First-principles data

Task: estimate the r2SCAN result for Y3ZrIr4 [P4/mmm].
Answer: E_above_hull 24 meV atom⁻¹, E_coh 6.70 eV/atom, total DOS at the Fermi energy 0.41 per eV per atom, band-structure Sommerfeld coefficient γ_band 7.84 mJ/(mol K²), ρ 12.02 g cm⁻³ and formation energy with SOC -0.862 eV/atom

Task: estimate the r2SCAN result for Ag10YSr [Pmmm, #47].
Answer: E_above_hull 47 meV atom⁻¹, E_coh 3.02 eV/atom, total DOS at the Fermi energy 0.51 per eV per atom, band-structure Sommerfeld coefficient γ_band 14.3 mJ/(mol K²) and ρ 8.30 g cm⁻³

Q: What does r2SCAN give for La2Au2Al3 [C2/m]?
A: The E_above_hull is 95 meV atom⁻¹, the E_coh is 4.33 eV/atom, the total DOS at the Fermi energy is 0.57 per eV per atom, the band-structure Sommerfeld coefficient γ_band is 9.45 mJ/(mol K²), the ρ is 8.05 g cm⁻³ and the formation energy with SOC is -0.711 eV/atom.

Task: estimate the r2SCAN result for ZnPd14Fe [Amm2, #38].
Answer: E_above_hull 42 meV atom⁻¹, E_coh 4.08 eV/atom, total DOS at the Fermi energy 0.96 per eV per atom, band-structure Sommerfeld coefficient γ_band 36.2 mJ/(mol K²) and ρ 11.35 g cm⁻³

Task: estimate the r2SCAN result for Co7La2 [R-3m, #166].
Answer: E_above_hull 91 meV atom⁻¹, E_coh 4.49 eV/atom, total DOS at the Fermi energy 0.90 per eV per atom, band-structure Sommerfeld coefficient γ_band 18.99 mJ/(mol K²) and ρ 8.25 g cm⁻³

Q: What does r2SCAN+U give for BaNiF5 [P212121]?
A: The isochoric heat capacity CV at T = 50 K is 32.9 J/(mol K), the isochoric heat capacity CV at T = 100 K is 75.6 J/(mol K), the isochoric heat capacity CV at T = 200 K is 126.0 J/(mol K), the isochoric heat capacity CV at T = 298 K is 147.7 J/(mol K), the isochoric heat capacity CV at T = 600 K is 166.6 J/(mol K) and the isochoric heat capacity CV at T = 1000 K is 171.5 J/(mol K).

Task: estimate the r2SCAN result for Li2RhO3 [Fddd].
Answer: E_above_hull 0.0 meV atom⁻¹, E_coh 4.44 eV/atom, total DOS at the Fermi energy 0.42 per eV per atom, band-structure Sommerfeld coefficient γ_band 6.00 mJ/(mol K²) and ρ 5.16 g cm⁻³

Task: estimate the r2SCAN+rVV10 result for Bi4AuRh [P4/mmm, #123].
Answer: E_above_hull 30 meV atom⁻¹, E_coh 3.39 eV/atom, total DOS at the Fermi energy 0.33 per eV per atom, band-structure Sommerfeld coefficient γ_band 4.68 mJ/(mol K²), ρ 11.93 g cm⁻³ and formation energy with SOC -0.026 eV/atom

Task: estimate the PBEsol+DMFT result for Zr2MoN [C2/m, #12].
Answer: coefficient of the T-linear term in the electronic heat capacity 7.624 mJ/(mol K²)

Task: estimate the r2SCAN result for Ti2TcGa [P4/mmm].
Answer: E_above_hull 9 meV atom⁻¹, E_coh 5.24 eV/atom, total DOS at the Fermi energy 0.33 per eV per atom, band-structure Sommerfeld coefficient γ_band 3.08 mJ/(mol K²) and ρ 7.21 g cm⁻³

Q: What does r2SCAN give for ScNiIn2 [Cmcm]?
A: The E_above_hull is 14 meV atom⁻¹, the E_coh is 3.82 eV/atom, the total DOS at the Fermi energy is 0.41 per eV per atom, the band-structure Sommerfeld coefficient γ_band is 3.88 mJ/(mol K²) and the ρ is 7.29 g cm⁻³.

Q: What does PBEsol+DMFT give for CdPd3 [Pm-3m, #221]?
A: The coefficient of the T-linear term in the electronic heat capacity is 6.532 mJ/(mol K²).

Q: What does r2SCAN+rVV10 give for CdTl2GeTe4 [I-42m, #121]?
A: The isochoric heat capacity CV at T = 50 K is 126.4 J/(mol K), the isochoric heat capacity CV at T = 100 K is 169.6 J/(mol K), the isochoric heat capacity CV at T = 200 K is 190.4 J/(mol K), the isochoric heat capacity CV at T = 298 K is 195.2 J/(mol K), the isochoric heat capacity CV at T = 600 K is 198.4 J/(mol K) and the isochoric heat capacity CV at T = 1000 K is 199.2 J/(mol K).

Q: What does PBEsol+DMFT give for the (101) surface of Hf4TiZn5 [P4/mmm] (9.5 Å film)?
A: The coefficient of the T-linear term in the electronic heat capacity is 37.04 mJ/(mol K²).

Q: What does r2SCAN give for La2AgGa10 [I4/mmm]?
A: The E_above_hull is 0.0 meV atom⁻¹, the E_coh is 3.46 eV/atom, the total DOS at the Fermi energy is 0.25 per eV per atom, the band-structure Sommerfeld coefficient γ_band is 7.7 mJ/(mol K²) and the ρ is 6.90 g cm⁻³.

Task: estimate the r2SCAN result for VTa3Se6 [P6322, #182].
Answer: E_above_hull 0.0 meV atom⁻¹, E_coh 5.38 eV/atom, total DOS at the Fermi energy 0.14 per eV per atom, band-structure Sommerfeld coefficient γ_band 3.3 mJ/(mol K²), ρ 8.79 g cm⁻³ and formation energy with SOC -1.001 eV/atom

Q: What does r2SCAN give for Ni13Dy4C4 [Cmmm, #65]?
A: The E_above_hull is 1 meV atom⁻¹, the total DOS at the Fermi energy is 0.47 per eV per atom, the band-structure Sommerfeld coefficient γ_band is 23.3 mJ/(mol K²) and the ρ is 9.17 g cm⁻³.

Task: estimate the PBEsol+DMFT result for WVCN [P3m1, #156] (uniaxial strain ε = +1.6% along [11-20]).
Answer: coefficient of the T-linear term in the electronic heat capacity 1.924 mJ/(mol K²)

Q: What does r2SCAN give for Sn4Mg4La3 [Immm, #71]?
A: The E_above_hull is 37 meV atom⁻¹, the E_coh is 3.51 eV/atom, the total DOS at the Fermi energy is 0.40 per eV per atom, the band-structure Sommerfeld coefficient γ_band is 10.4 mJ/(mol K²), the ρ is 5.38 g cm⁻³ and the formation energy with SOC is -0.635 eV/atom.

Q: What does PBEsol+DMFT give for CuPt2Co4 [R-3m, #166]?
A: The coefficient of the T-linear term in the electronic heat capacity is 147.14 mJ/(mol K²).

Task: estimate the r2SCAN result for Ni4TiZrHfAs4 [Pm, #6].
Answer: E_above_hull 23 meV atom⁻¹, E_coh 5.05 eV/atom, total DOS at the Fermi energy 0.23 per eV per atom, band-structure Sommerfeld coefficient γ_band 5.9 mJ/(mol K²), ρ 8.28 g cm⁻³ and formation energy with SOC -0.796 eV/atom

Task: estimate the r2SCAN+rVV10 result for MnGaAlSe4 [I-4].
Answer: isochoric heat capacity CV at T = 50 K 55.3 J/(mol K), isochoric heat capacity CV at T = 100 K 106.4 J/(mol K), isochoric heat capacity CV at T = 200 K 148.4 J/(mol K), isochoric heat capacity CV at T = 298 K 161.7 J/(mol K), isochoric heat capacity CV at T = 600 K 171.5 J/(mol K) and isochoric heat capacity CV at T = 1000 K 173.6 J/(mol K)

Task: estimate the r2SCAN result for Ga6In2Zn [P2/m, #10].
Answer: E_above_hull 92 meV atom⁻¹, E_coh 2.50 eV/atom, total DOS at the Fermi energy 0.36 per eV per atom, band-structure Sommerfeld coefficient γ_band 7.56 mJ/(mol K²) and ρ 6.70 g cm⁻³

Q: What does PBEsol, harmonic give for PtBa3Sb2 [Pnma, #62] (element: Sb)?
A: The PBEsol first phonon gap edge ratio (upper/lower, 1 if gapless) is 1, the phonon zero-point energy (ZPE) with the PBEsol functional is 15.6 meV atom⁻¹, the phonon entropy at 298 K calculated with the PBEsol functional is 298.8 J/(mol K), the average Sb vibrational frequency (PBEsol) is 98 cm^-1, the average force constant of the Sb atoms from DFT-PBEsol is 77 N/m and the Sb RMS thermal displacement per Cartesian direction at 0 K from PBEsol is 0.0417 Å.

Task: estimate the PBEsol+DMFT result for VTaC2 [P4/mmm, #123].
Answer: coefficient of the T-linear term in the electronic heat capacity 5.876 mJ/(mol K²)

Task: estimate the r2SCAN, harmonic, at constant volume result for V7Ge [Pm-3, #200].
Answer: harmonic heat capacity at 298 K by r2SCAN 180.8 J/(mol K)

Q: What does PBEsol+DMFT give for ZnTiLa2As2O2 [P-4m2, #115] (lattice fixed to that of La2TiZnSb2O2)?
A: The coefficient of the T-linear term in the electronic heat capacity is 19.056 mJ/(mol K²).

Task: estimate the PBEsol+DMFT result for CoCN2 [P63/mmc] (-2% biaxial strain in the (0001) plane).
Answer: coefficient of the T-linear term in the electronic heat capacity 4.940 mJ/(mol K²)

Q: What does r2SCAN give for NiBi3 with Ga on 7 of 24 Bi sites (remark: it fails the test of stability)?
A: The relative formation volume ΔVf/V_elements is -0.453 %, the heat of formation is -0.00293 eV/atom and the energy above the convex hull of competing phases is 0.18 eV/atom.

Q: What does r2SCAN give for Ta2YB6 [P6/mmm, #191]?
A: The E_above_hull is 73 meV atom⁻¹, the E_coh is 7.05 eV/atom, the total DOS at the Fermi energy is 0.21 per eV per atom, the band-structure Sommerfeld coefficient γ_band is 4.41 mJ/(mol K²), the ρ is 9.63 g cm⁻³ and the formation energy with SOC is -0.697 eV/atom.

Q: What does r2SCAN give for Mn7YO12 [Im-3, #204]?
A: The E_above_hull is 45 meV atom⁻¹, the E_coh is 5.34 eV/atom, the total DOS at the Fermi energy is 0.16 per eV per atom, the band-structure Sommerfeld coefficient γ_band is 7.6 mJ/(mol K²) and the ρ is 5.45 g cm⁻³.

Task: estimate the r2SCAN result for Al5NiMnHf [I4mm, #107].
Answer: E_above_hull 60 meV atom⁻¹, E_coh 4.46 eV/atom, total DOS at the Fermi energy 0.56 per eV per atom, band-structure Sommerfeld coefficient γ_band 10.64 mJ/(mol K²), ρ 5.98 g cm⁻³ and formation energy with SOC -0.430 eV/atom